DFT results

Formula & Symmetry & Theory & r²SCAN linear thermal expansion coefficient α$_c$ at 300 K [ppm/K] \\
\hline
monoclinic MgNaO$_6$ScW & P2$_1$ & r²SCAN, quasi-harmonic to first order & 13.4 \\